Ce2GeO2 (space group I4/mmm, #139) by r²SCAN → spin polarization ratio at the Fermi energy (absolute value) 0.0 %